{"compound": "YAl2N3", "space_group": "Cmc21", "method": "AFQMC on cohesion (with the RPA's size correction)", "cohesive energy from auxiliary-field quantum Monte Carlo [eV per atom]": 5.97, "proportion of the cohesion energy arising from correlation effects [%]": 35}